Calculated properties

Within AM05, Rb<sub>2</sub>AgInI<sub>4</sub> (space group P2/m) (remark: doubtful: it includes the strain energy of another functional's geometry) is found to have an enthalpy of formation of -0.88 eV per atom.
LiZrRhGe (space group F-43m) was studied in r2SCAN, where its enthalpy of formation equals -0.81 eV per atom.
Within LAK, CaScSb (space group P4/nmm) (remark: doubtful: it includes the strain energy of another functional's geometry) is found to have an enthalpy of formation of -0.80 eV per atom.
Hf<sub>2</sub>PtSe<sub>6</sub> (space group P-3m1) was studied in rVV10, where its enthalpy of formation equals -0.96 eV per atom.
Within HSE06, KTiO<sub>3</sub> (space group C2/m) is found to have an enthalpy of formation of -2.35 eV per atom.
Within r2SCAN+rVV10, TlPb<sub>8</sub>O<sub>4</sub>Br<sub>9</sub> (space group P4/n) is found to have an enthalpy of formation of -1.19 eV per atom.
Within r2SCAN, LaPtAl<sub>5</sub> (space group P4/mmm) is found to have an enthalpy of formation of -0.62 eV per atom.
Within r2SCAN+rVV10, Cs<sub>3</sub>YAc<sub>2</sub>S<sub>6</sub> (space group C2/m) is found to have an enthalpy of formation of -2.17 eV per atom.